Simulation summary

Na2BaSrBi2 (P-4m2) / HISS / calculated bandgap 1.4 eV
RuSbO4 (I41md) / r2SCAN / rate of change of the band gap with pressure 18.4 meV/GPa / calculated bandgap volume deformation potential α_V -4.16 eV / calculated volume deformation potential of the minimum direct band gap 0.28 eV / relative change in magnetic moment per unit volumetric strain, (dM/M)/(dV/V) 0.56 / B 226 GPa
LaInO3(100)/BaSnO3(110) heterostructure / r2SCAN+rVV10 with HSE06 band edges (remark: this method missed its lab check) / hole barrier from LaInO3 into BaSnO3 0.43 eV / electron barrier from BaSnO3 into LaInO3 2.19 eV [lab value: the interface of BaSnO3 with LaInO3 (perovskite): conduction band offset 1.6 eV (in size, approximate)]
BaCuIn2Sn (I4mm) / PBEsol + spin-orbit coupling / square root of the mean-square Fermi velocity 0.73 ×10⁶ m/s / Allen–Dynes logarithmically averaged phonon energy 9.7 meV / α²F(ω)/ω-weighted RMS phonon energy 12 meV / λ⟨ω²⟩ 56 meV² / λ-weighted median phonon energy 10 meV / energy of the highest-frequency phonon mode 23 meV